rutile titanium(IV) oxide, Cu_i diffusion, charge state +2, unpaired electrons: 1 / HSE06 (remark: this method missed its lab check) / diffusion barrier along [0 0 1] 0.31 eV